First-principles data

Hg₂HF₆ (C2/m) / r2SCAN / VLT (10 nm film): 94 % / spectral extent of optical hyperbolicity: 1.97 eV / average interband dielectric loss factor ε″ over the 800–2500 nm band: 0.59
BiInCoNi₃ (P-6m2) / PBEsol / E_form: 0.15 eV per atom
Cr₈MnZn₃Se₁₆ (R3m) / r2SCAN / first-neighbor distance r(Zn–Se): 2.45 Å / first-neighbor distance r(Mn–Se): 2.49 Å / first-neighbor distance r(Cr–Se): 2.54 Å
amorphous 48.6HfO₂·35.8TiO₂·15.6Ta₂O₅ / r2SCAN+rVV10 (remark: a learned potential made the glass; this method failed its lab check; its conductivities tend to be low) / AF thermal conductivity at 600 K: 1.00 W/m·K
Y4PtGa12 (Im-3m) / r2SCAN / mean Y Bader volume: 15.5 Å^3 / mean Pt Bader volume: 24.3 Å^3 / mean Ga Bader volume: 19.0 Å^3
VCo₂Ge(331) surface (Fm-3m) / r2SCAN / specific surface energy: 2.22 J/m²
La2(SeO3)3 (Pnma) / r2SCAN / energy above the hull (EAH): 0.0 meV/atom / cohesive energy Ec: 4.97 eV per atom / theoretical density: 5.07 g/cc
In₂Zn₄Sc₃ (C2/m) / r2SCAN / shortest Zn–Zn distance: 2.48 Å / first-neighbor distance r(Zn–In): 2.66 Å / first-neighbor distance r(Sc–Zn): 2.83 Å
BaSrHgGe (P4/nmm) / r2SCAN / K0: 35 GPa
CuCa₂ (Pnma) / r2SCAN / volume-normalised absorption cross-section of a small spherical particle in water over 400–700 nm: 49 μm²/μm³ / volume-normalised absorption cross-section of a small spherical particle in water over 700–1350 nm: 5.1 μm²/μm³
Ga₆Ir₂CeLa (Amm2) / PBEsol / volume: 19.0 Å^3/atom
ZrRh2Cu (I4/mmm) / SevenNet-0 (machine-learned potential) / E_form: -0.58 eV per atom
Cs₂CaC₂O₆ (R-3m) / r2SCAN / O quadrupolar coupling constant CQ (absolute value): 7.81 MHz / highest O NQR frequency: 2.07 MHz
Hg₃Se₂Cl₂ (I2₁3), antisite Se on the Hg sublattice (Se_Hg), growth conditions most conducive to defect formation / r2SCAN+rVV10 with HSE06 band edges (remark: further charges may be stable) / defect formation energy at mid-gap: 1.44 eV
TaCoSr₃O₇ (Aea2) / HSE06 / calculated band gap Eg: 2.46 eV
(YₓDy₁₋ₓ)₂O₃ (x = 0.25) (Ia-3), random solid solution / HSE06 (remark: 4f levels left out) / calculated band gap Eg: 5.53 eV